DFT results

O3PbV [P21/m], spin-unpolarized | TM (remark: doubtful: it includes the strain energy of another functional's geometry) | energy relative to the ferromagnetically initialized configuration: 394.8 meV per V atom